## cubic O₆PrSbSr₂(210) slab (space group Fm3̄m, no. 225)
r2SCAN results
surface energy: 1.0 J/m2

## antiperovskite AlNSc₃(110) slab
r2SCAN+rVV10 results
surface energy: 2.1 J/m2

## AlBMo MAB phase(010) slab
r2SCAN results
surface energy: 2.0 J/m2

## KNa3Li12Si4O16 (space group I4/m), (001) surface, another cut
r2SCAN results
surface energy: 2.8 J/m2

## half-Heusler CuMgSb(110) slab, CuMgSb-terminated, with CuMgSb beneath
r2SCAN results
surface energy: 0.8 J/m2

## NaSm3SiS7 (space group P63), (11-20) surface, ending in half a plane of Na2Si2S2 over 2 S
r2SCAN results
surface energy: 0.8 J/m2

## monoclinic AgCuHgS₄Si(110) slab (space group Pc, no. 7)
r2SCAN+rVV10 results
remark: may be polar
surface energy: 0.4 J/m2

## orthorhombic AlBa₂NbO₆(112) slab (space group Pmc2₁, no. 26)
r2SCAN results
surface energy: 0.7 J/m2

## Sr2Mg(BO3)2 (space group C2/m), (20-1) surface, ending in BO over Sr
r2SCAN results
surface energy: 1.1 J/m2

## tetragonal Cr₈Rh(101) slab (space group I4/mmm, no. 139), 8.1 Å film
OFR2 results
remark: doubtful: it includes the strain energy of another functional's geometry
surface energy: 3.3 J/m2

## stannite Cu₂Se₄SnZn(001) slab, terminated by a half layer of Cu, with 2 Se beneath
r2SCAN results
surface energy: 0.3 J/m2

## KInO2 (space group P63/mmc), (11-20) surface, 8.3 Å film
PBEsol results
surface energy: 0.9 J/m2